Simulation summary

When Ta2Co2AlSb (I-42d) is calculated with LDA+U (remark: doubtful), the electron effective mass is 1.02 m_e.

When half-Heusler TaPtGa is calculated with GGA-PBEsol, the electron effective mass is 0.19 m_e.

When α-cristobalite BeF2 (P41212) is calculated with r2SCAN meta-GGA, the electron effective mass is 0.68 m_e.

When tetragonal RaY2PdO5 (P4/mbm) is calculated with r2SCAN meta-GGA, the electron effective mass is 3.70 m_e.

When MgB3O3(OH)5·5H2O (P-1) is calculated with r2SCAN+rVV10, the electron effective mass is 0.55 m_e.

We ran r2SCAN+rVV10 on 2H-vanadium diselenide and found that its electron effective mass is 1.30 m_e.

When tetragonal NaInSnTe4 (I-4) is calculated with HSE06 hybrid DFT, the electron effective mass is 0.50 m_e.

We ran r2SCAN meta-GGA on CuMoO4-III (P-1) and found that its electron effective mass is 2.50 m_e.

When rhombohedral AcHAt2 (R3m) is calculated with r2SCAN+rVV10, the electron effective mass is 0.54 m_e.

When trigonal Zn6SSe4Te (P3m1) is calculated with mTASK, the electron effective mass is 0.19 m_e.

We ran HSE06+D3 on rhombohedral CaAgTeBr (R-3m) (cell parameters taken from CaAgTeI) and found that its electron effective mass is 0.29 m_e.

We ran BLYP on Lu5CuSe6S2 (R3m) and found that its electron effective mass is 0.48 m_e.

We ran rVV10 on monoclinic C10H10I2N2Pd (C2/m) (remark: doubtful: the cell isn't fully relaxed) and found that its electron effective mass is 0.72 m_e.

We ran HSE12s on trigonal LaHfSbO6 (P312) and found that its electron effective mass is 0.51 m_e.

When C28H30N4O2S2 (P-1) is calculated with r2SCAN+rVV10, the electron effective mass is 2.10 m_e.

We ran HSE06 hybrid DFT on monoclinic BeZn4Se4Te (Cm) and found that its electron effective mass is 0.15 m_e.

When orthorhombic magnesium tetraboride (Pnma) (+3.6% (001) biaxial strain) is calculated with MS-PBEl (remark: doubtful: the gap is so narrow that the bands may be inverted), the electron effective mass is 0.45 m_e.

We ran r2SCAN+rVV10 on triclinic C18H24O2 (P-1) and found that its electron effective mass is 3.10 m_e.

When monoclinic Zn2MnS3 (Cc) is calculated with r2SCAN meta-GGA, the electron effective mass is 0.86 m_e.

We ran r2SCAN+rVV10 on orthorhombic LiBaNdS3 (Pnma) and found that its electron effective mass is 0.50 m_e.

When tetragonal In2CS (P-4m2) is calculated with r2SCAN meta-GGA, the electron effective mass is 0.07 m_e.

When ZnNiFeO(PO4)2 (Pnma) is calculated with r2SCAN+U, the electron effective mass is 2.60 m_e.

We ran LAK on ZrSn2S4Se2 (Cm) (+0.8% uniaxial strain along [010]) and found that its electron effective mass is 0.79 m_e.

We ran r2SCAN meta-GGA on trigonal strontium metatantalate (P-31m) and found that its electron effective mass is 2.40 m_e.

We ran vdW-DF3-opt2 on orthorhombic MgCd2ZnTe4 (Pmm2) and found that its electron effective mass is 0.09 m_e.

We ran r2SCAN meta-GGA on Zr(HPO4)2 (I41cd) and found that its electron effective mass is 1.70 m_e.

We ran r2SCAN+rVV10 on monoclinic Cs2PrSmS4 (P2/m) and found that its electron effective mass is 0.51 m_e.

We ran r2SCAN+U on triclinic Li7FeO5F (P1) and found that its electron effective mass is 14.00 m_e.

When W3MoSe4Te4 (Cm) (+2% uniaxial strain along [100], other dimensions held) is calculated with rev-vdW-DF2 (remark: doubtful), the electron effective mass is 0.55 m_e.

We ran r2SCAN+D3(BJ) on monoclinic C7H5P (Pc) and found that its electron effective mass is 2.16 m_e.

We ran GGA-PBEsol on ilmenite-type magnesium metagermanate ([1-100] axis strained uniaxially by -1.5%) and found that its electron effective mass is 0.34 m_e.

We ran r2SCAN+U+rVV10 on monoclinic Ti7Br16 (P21/c) and found that its electron effective mass is 33.00 m_e.